DFT results

C₆H₈MnN₈O₄ (Pnnm) | r2SCAN+rVV10 | average spin moment per Mn atom including induced moments: 5 μB